Simulation summary

According to DFT (PBEsol), a (110)-oriented surface of tetragonal Ti₂Pt₂AlSb (I4̄2d) has a vacuum work function of 4.22 eV.
According to DFT (r2SCAN), a (001)-oriented surface of monoclinic Sc₃ZrO (Cm) (outermost layer ScZr, subsurface 2 Sc) has a vacuum work function of 3.37 eV.
At the rev-vdW-DF2 level, a (112̄0)-oriented surface of rhombohedral TaNb₂C₂ (R3̄m) (thickness t = 4.7 Å) shows a vacuum work function of 3.84 eV.
According to DFT (r2SCAN), the (110) surface of Mo5SiB2 (I4/mcm) (ending in half a plane of Mo over Mo2Si2) has a vacuum work function of 4.31 eV.
At the hybrid DFT (HSE06) level, the (100) surface of Mn4Co3Ni (I4/mmm) (8.0 Å film) shows a vacuum work function of 4.04 eV.
At the DFT (r2SCAN) level, a (213̄0)-oriented surface of trigonal Ta₂Nb (P3̄m1) shows a vacuum work function of 4.35 eV.
At the DFT (r2SCAN) level, the (101) surface of Ca2Pd2Sb (C2/c) shows a vacuum work function of 3.59 eV.
At the r2SCAN+U level, a (101̄1)-oriented surface of rhombohedral CoPtO₂ (R3̄m) (outermost layer a half-occupied layer of Co, subsurface O) shows a vacuum work function of 4.29 eV.